Compound & Space group & Case & Theory & Average isomer shift relative to Ir metal [mm/s] \\
\hline
barium iridate & #15 & 193Ir Mössbauer spectrum & r2SCAN & -1.30 \\